Calculated properties

When Os7RhSi8 in R3 is calculated with r2SCAN, quasi-harmonic to first order, the average linear CTE at 300 K (r2SCAN) is 4.1 ppm/K, the mean linear CTE (300–1000 K, r2SCAN) is 4.4 ppm/K, the Grüneisen γ (300 K, r²SCAN) is 0.92 and the thermal pressure coefficient αK_T at 300 K calculated with r²SCAN is 2.51 MPa/K. We ran r2SCAN, quasi-harmonic to first order on Sc2TeSe in #160 and found that its average linear CTE at 300 K (r2SCAN) is 13.2 ppm/K, its mean linear CTE (300–1000 K, r2SCAN) is 14.0 ppm/K, its Grüneisen γ (300 K, r²SCAN) is 1.74 and its thermal pressure coefficient αK_T at 300 K calculated with r²SCAN is 3.01 MPa/K. We ran r2SCAN, quasi-harmonic to first order on Fe6Ga in #166 and found that its average linear CTE at 300 K (r2SCAN) is 12.3 ppm/K, its mean linear CTE (300–1000 K, r2SCAN) is 13.3 ppm/K, its Grüneisen γ (300 K, r²SCAN) is 1.88 and its thermal pressure coefficient αK_T at 300 K calculated with r²SCAN is 6.00 MPa/K. When B21O24N5 in #155 is calculated with r2SCAN, quasi-harmonic to first order (remark: relaxed again to a c axis 10% shorter than its try's), the average linear CTE at 300 K (r2SCAN) is 21.3 ppm/K, the Grüneisen γ (300 K, r²SCAN) is 0.14 and the thermal pressure coefficient αK_T at 300 K calculated with r²SCAN is 0.16 MPa/K. We ran r2SCAN, quasi-harmonic to first order on columbite MgNb2O6 and found that its average linear CTE at 300 K (r2SCAN) is 6.3 ppm/K, its mean linear CTE (300–1000 K, r2SCAN) is 7.7 ppm/K, its Grüneisen γ (300 K, r²SCAN) is 1.02 and its thermal pressure coefficient αK_T at 300 K calculated with r²SCAN is 2.73 MPa/K. We ran r2SCAN, quasi-harmonic to first order on Mn11Pd21 in P4/mmm and found that its average linear CTE at 300 K (r2SCAN) is 13.34 ppm/K, its mean linear CTE (300–1000 K, r2SCAN) is 13.7 ppm/K, its Grüneisen γ (300 K, r²SCAN) is 2.21 and its thermal pressure coefficient αK_T at 300 K calculated with r²SCAN is 5.96 MPa/K.